AtCd2KO6 in R3
functional: r2SCAN meta-GGA
Vzz(K): 1.78 ×10²¹ V/m²
EFG asymmetry parameter η at the K site: 0.00
unsigned quadrupole coupling constant (QCC) of K: 2.60 MHz
highest-frequency K NQR line: 1.30 MHz
Vzz(At): 0.42 ×10²¹ V/m²
EFG asymmetry parameter η at the At site: 0.00

CaYIr4Ge4 in P4/mmm
functional: r2SCAN meta-GGA
avg. Bader charge (Ca): 1.43 e
avg. Bader charge (Y): 1.80 e
avg. Bader charge (Ir): -0.92 e
avg. Bader charge (Ge): 0.11 e

Al5Er3O12 in Ia-3d
functional: PBE0
total (electronic + ionic) dielectric constant: 11

cubic La2O3, Va_{O}, in the growth that favours it most
functional: r2SCAN with HSE06 band edges
formation energy at the VBM for charge state +2: -6.58 eV
formation energy at the VBM for charge state +1: -3.62 eV
formation energy at the VBM for charge state 0: 0.52 eV
formation energy at the VBM for charge state -1: 4.94 eV

AuPd2W in P4/mmm
functional: r2SCAN meta-GGA
incompressibility: 203 GPa

Se7Sn5 in C2/m
functional: r2SCAN meta-GGA
phonon mean free path at 50% cumulative lattice thermal conductivity at room temperature (BTE, r2SCAN): 5.7 nm
4-phonon to total scattering rate ratio for heat-carrying modes (phonon BTE, r2SCAN, 300 K): 10.9 %

CuNiPdTa in Pmm2, 2 + 2 superlattice
functional: GGA-PBEsol
E_form: -0.2 eV/atom

HfMg3Rh4 in P4/mmm
functional: r2SCAN meta-GGA
remark: metallic, and in good metals electrons carry most of the heat
B/G: 1.94
speed of longitudinal sound waves: 5.22 km/s
vt: 2.89 km/s
mean sound velocity vm: 3.22 km/s
Debye characteristic temperature: 386 K
minimum lattice thermal conductivity: 0.99 W/(m·K)